When a neutral silicon vacancy defect (site 1 of 7) in GeSi7 (C2/m, no. 12) (supercell of 48 atoms, under germanium-rich conditions) is calculated with DFT (LDA) (remark: doubtful: it includes the strain energy of another functional's geometry), the formation energy E_f is 3.54 eV.
When the (100) surface of TiMoAl2 (I4/mmm) is calculated with DFT-r2SCAN, the E_surf is 1.92 J/m².
When PdNb2 (Fmmm, no. 69) is calculated with DFT-r2SCAN, the average volume of niobium atoms by Bader partitioning is 16.2 Å³ and the average volume of palladium atoms by Bader partitioning is 18.0 Å³.
We ran r²SCAN with HSE06 band edges on a hafnium vacancy defect in HfS2 (Fd-3m, no. 227) (defect formation energy minimized over growth conditions) (remark: further charges may be stable) and found that its E_f(q = +2, E_F = E_VBM) is 1.77 eV, its E_f(q = +1, E_F = E_VBM) is 2.48 eV, its E_f(q = 0, E_F = E_VBM) is 2.85 eV, its E_f(q = -2, E_F = E_VBM) is 4.84 eV and its E_f(q = -4, E_F = E_VBM) is 6.93 eV.
When SnCoCl4F2 (P-1, no. 2) is calculated with DFT-HSE06, the electron band mass is 0.69 m_e.
We ran r²SCAN+rVV10 on KLiReBr6 (P-31c) and found that its electric field gradient V_zz at K is -0.89 ×10²¹ V/m², its EFG asymmetry parameter η at the K site is 0.00, its abs(C_Q) for K is 1.30 MHz, its highest pure quadrupole resonance frequency of potassium is 0.649 MHz, its electric field gradient V_zz at Li is 0.012 ×10²¹ V/m² and its EFG asymmetry parameter η at the Li site is 0.04.
We ran DFT-r2SCAN on Ga2Sr3N4 (Pnna, no. 52) (for T = 600 K) and found that its phonon frequency below which 50% of the heat is carried for a grain size of 100 nm is 58 1/cm and its phonon frequency below which 90% of the heat is carried for a grain size of 100 nm is 273 1/cm.
When 2H-WSe2 is calculated with r²SCAN+SOC (remark: The undoped crystal's own electrons and holes change the coefficient by 10 μV/K or more up to 10¹⁸ per cm³ at 900 K, and the second set's often at heavier doping and lower temperature too. Those values hang on the gap, and on giving electrons and holes the same relaxation time. r2SCAN usually makes a gap too narrow. HSE06 gives these bands a gap of 1.40 eV), the 600 K thermoelectric power (TEP) without doping is -181 uV/K and the 900 K thermoelectric power (TEP) without doping is -106 uV/K.